Formula & Symmetry & Case & Method & Remark & Result & experimental value \\
\hline
RbKAuSb & No. 40 & - & r2SCAN+rVV10 & - & volume 34.8 Å³/atom & - \\
Mg$_{3}$NbIr$_{4}$ & No. 123 & - & DFT-r2SCAN & - & lattice constant a 4.392 Å; lattice constant c 6.228 Å & - \\
Sn$_{4}$S$_{5}$O & No. 8 & - & r2SCAN+rVV10 & - & volume 24.1 Å³/atom & - \\
InF$_{3}$ & No. 167 & Zn$_\text{In}$ & DD-RSH-CAM & further charges may be stable & transition level above valence band (0/-1) 3.46 eV; transition level below conduction band (0/-1) 6.94 eV & - \\
ZnMn$_{3}$F$_{8}$ & No. 21 & - & r2SCAN+U & - & energy of formation -2.78 eV/atom & - \\
linzhiite (FeSi$_{2}$) & - & - & DFT (LDA) & - & lowest optical phonon at the zone centre (negative if imaginary) 233.8 cm⁻¹ & - \\
TlI-type SnS & - & - & r2SCAN+rVV10 & - & density 5.25 g/cm³ & SnS (orthorhombic, Pnma): density = 5.08 g/cm³ \\
Ca2SiTe4 & I-42m & - & GAM & - & lowest optical phonon at the zone centre (negative if imaginary) 22.37 cm⁻¹; mean electronic relative permittivity 4.815; long-wavelength refractive index (mean over directions) 2.194 & - \\